Computed values

formula & symmetry & theory & result \\
\hline
Ti$_2$Sn & No. 140 & DFT (r2SCAN) & magnetic moment 0.00 μB/formula unit \\
V$_3$O$_3$(PO$_4$)$_2$ & No. 14 & r²SCAN+U & total magnetization 3.00 μB per formula unit \\
Al$_2$N & No. 160 & DFT (r2SCAN) & total magnetic moment per formula unit 0.00 μB \\
K$_2$ZnSb$_4$ & No. 122 & DFT-PBE & total spin moment 0.00 μB per formula unit \\
SiP$_2$ & No. 164 & r²SCAN+rVV10 & magnetic moment 0.00 μB/formula unit \\
Zr$_3$Co$_4$Ga$_2$ & No. 12 & DFT (r2SCAN) & magnetic moment per formula unit 0.00 μB \\
Pb$_2$Fe$_2$O$_5$ & No. 119 & PBE+U & total magnetic moment 0.00 μB/formula unit \\
1T-Li$_2$MnO$_2$ & - & DFT (r2SCAN) & magnetic moment per formula unit 0.00 μB \\